- USi3 [Pm-3m]: rVV10 magnetic moment 0.00 μB/formula unit
- Sm2MgPdO6 [P21/c]: r2SCAN meta-GGA (remark: 4f moments left out) total magnetization 0.00 μB per formula unit
- YCuCl [P-3m1]: optB86b-vdW total magnetic moment per formula unit 0.00 μB
- W3Be4C5 [P-6m2]: r2SCAN meta-GGA magnetic moment 0.00 μB per formula unit
- hexagonal BaFeO3: r2SCAN meta-GGA total magnetic moment 3.33 μB per formula unit
- Sr2VSbO6 [P4/mmm]: DFT (PBE) (remark: another spin order may be lower) total spin moment per formula unit 1.98 μB
- NaCo4S5 [R-3m]: r2SCAN meta-GGA total spin moment 0.00 μB/formula unit
- Mg2CdAs2 [P-3m1]: r²SCAN+rVV10 magnetic moment per formula unit 0.00 μB
- BaFe2Se2S2 [C2/m]: r2SCAN meta-GGA magnetic moment 0.00 μB/formula unit
- Ru3Co5 [Pmm2]: revTPSS (remark: another spin order may be lower) net magnetic moment 6.85 μB/formula unit
- Hf3MoCN3 [Pm-3m]: HSE06 hybrid DFT (remark: another spin order may be lower) total spin moment 1.90 μB per formula unit
- GdZnI5 [C2/m]: r²SCAN+rVV10 total magnetic moment per formula unit 0.00 μB
- MgCd3Si4P8 [C2]: HSEsol magnetic moment 0.00 μB per formula unit
- RhCo2NiAl4 [R-3m]: r2SCAN meta-GGA (remark: other calculations of this phase find no net moment) total spin moment 1.81 μB per formula unit
- Li3MnN2 [Ibam]: r2SCAN meta-GGA magnetic moment per formula unit 0.99 μB
- CsLa2Cl5 [I4/mcm]: r2SCAN meta-GGA total spin moment 0.00 μB per formula unit
- K2AgAuBr6 [P21/c]: r²SCAN+rVV10 total magnetic moment per formula unit 0.00 μB
- Rb2Cu9CdV6O26 [Pm]: r²SCAN+U (remark: the magnetic order is undecided) total spin moment per formula unit 1.00 μB
- YbFe2P2 [I4/mmm]: r2SCAN meta-GGA total spin moment 0.00 μB/formula unit
- RbBiNb4O12 [R3]: r2SCAN meta-GGA magnetic moment 0.00 μB per formula unit
- FeCoB2 [I-4m2]: DFT-LDA net moment 1.43 μB/formula unit
- Bi5O4S2Cl3 [I4mm]: r²SCAN+rVV10 total magnetic moment per formula unit 0.00 μB
- ZnReSiO2N2 [P-4m2]: r2SCAN meta-GGA total magnetic moment 0.00 μB per formula unit
- Fe4NiAu2 [I4/mmm]: r2SCAN meta-GGA (remark: the magnetic order is undecided) net moment per formula unit 12.63 μB
- PdAg2Se [Cmcm]: r2SCAN meta-GGA total magnetization 0.00 μB per formula unit
- Ti2Cu2GeSi [Pmn21]: r2SCAN meta-GGA magnetic moment 0.00 μB per formula unit
- Sc4TiMnNi6 [P-3m1]: SCAN+rVV10 (remark: another spin order may be lower) total magnetic moment per formula unit 3.71 Bohr magnetons
- Ni3Mo4O15 [P-1]: r²SCAN+U+rVV10 magnetic moment 0.00 μB per formula unit
- Nb2O3F3 [C2/c]: r²SCAN+rVV10 (remark: the magnetic order is undecided) magnetic moment per formula unit 0.00 μB
- CsPrCoS3 [Cmcm]: r²SCAN+rVV10 (remark: 4f moments left out) total spin moment 0.00 μB per formula unit
- MoRuAs2 [Pmn21]: r2SCAN meta-GGA total spin moment per formula unit 0.00 μB
- Fe5Co2Pt2Ni [P2/m]: DFT (PBEsol) (remark: doubtful; another spin order may be lower) total magnetization 18.01 μB per formula unit